First-principles data

Q: What does r2SCAN+rVV10 give for cubic ZnTe(110) with a body-centered cubic Ta(110) overlayer?
A: The shortest interfacial contact distance is 2.65 Å and the interface dipole is 0.905 eV.